DFT results

Within r2SCAN+U, CsPuIrO6 [C2/m] is found to have a field gradient Vzz (Cs) of -0.39 ×10²¹ V/m², a quadrupole coupling size (Cs) of 0.032 MHz and a highest NQR line (Cs) of 0.007 MHz.
ScZr2NiIr2Al3 [Amm2, orthorhombic] was studied in DFT-r2SCAN, where its mean interband ε2 from 800 to 2500 nm equals 33.
Within DFT-PBEsol, D019 Mg3Cd is found to have a volume of 21.1 Å³/atom.
Within DFT-HSE06, K6Na6BiP3 [Cm, monoclinic] is found to have a calculated band gap of 0.61 eV.